Computed values

With optB88-vdW, we obtain for AgHfBi2Te4 (space group P2/m, monoclinic) (at 2 GPa) a theoretical energy gap of 0.00 eV. Calculations on InSbF6 (space group C2/m, monoclinic) (+1.5% uniaxial strain along [100]) with B3LYP yield a theoretical energy gap of 4.54 eV. Calculations on BaZn3O4 (space group P2_1, monoclinic) with DFT-r2SCAN yield a theoretical energy gap of 2.00 eV. Calculations on a (110) film of PtCuAl (about 8 Å thick, with Ag for the outermost Cu) with HISS yield a theoretical energy gap of 0.00 eV. Calculations on NiSnBi (space group R-3m, rhombohedral) with r2SCAN+rVV10 yield a theoretical energy gap of 0.00 eV. Calculations on gallium orthoniobate (space group C2/m, monoclinic) (-0.75% biaxial strain in the (001) plane) with DD-PBE0 yield a theoretical energy gap of 5.79 eV. With DFT-r2SCAN, we obtain for TiNbSi (space group Pnma, orthorhombic) a theoretical energy gap of 0.00 eV. With HSEsol, we obtain for CaLa3Al8 (space group P3m1, trigonal) a theoretical energy gap of 0.00 eV. With DFT (LDA), we obtain for Cd2SnSiN4 (space group I-4, tetragonal) (on the lattice of Zn2SnSiN4) a theoretical energy gap of 1.54 eV. With PBEsol+DMFT, we obtain for NbPt2SSe5 (space group P3m1, trigonal) a theoretical energy gap of 0.00 eV. With DFT-HSE06, we obtain for Rb3(O2)2F (space group Immm) a theoretical energy gap of 2.07 eV. With r2SCAN+U, we obtain for BaNiF5 (space group Immm, orthorhombic) a theoretical energy gap of 2.21 eV. Calculations on Fe4AlGe (space group P3m1, trigonal) with DFT-r2SCAN yield a theoretical energy gap of 0.00 eV. With evGW0@r2SCAN, we obtain for LaAlSe2 (space group Cm, monoclinic) (at 6 GPa) (remark: doubtful) a theoretical energy gap of 1.00 eV. Calculations on CuCoBrCl3 (space group P1, triclinic) with DFT-HSE06 yield a theoretical energy gap of 2.18 eV. Calculations on Sc4In2O9 (space group P-3c1, trigonal) with DFT-HSE06 yield a theoretical energy gap of 5.43 eV. Calculations on Al4B2N4AsP (space group Cm, monoclinic) with HSEsol yield a theoretical energy gap of 1.27 eV. With evGW@r2SCAN, we obtain for KTlCl4 (space group I4_1/a, tetragonal) (+3% biaxial strain in the (100) plane) a theoretical energy gap of 6.07 eV. With HSE06+D3, we obtain for C18H24N2O4 (space group P-1, triclinic) a theoretical energy gap of 1.68 eV. Calculations on neodymium copper oxide (space group Cmce, orthorhombic) with DFT-r2SCAN (remark: 4f levels left out) yield a theoretical energy gap of 0.92 eV. Calculations on C8H4F4N2O (space group P-1, triclinic) with r2SCAN+rVV10 yield a theoretical energy gap of 3.65 eV. Calculations on C13H18N2O (space group P2_1, monoclinic) with DFT-HSE06 yield a theoretical energy gap of 4.87 eV. Calculations on Na2WO4 (space group Fd-3m) with r2SCAN+rVV10 yield a theoretical energy gap of 5.71 eV. With PBEsol+D3(BJ)+U, we obtain for C2CdN2S2 (space group P2_1/c, monoclinic) a theoretical energy gap of 2.89 eV.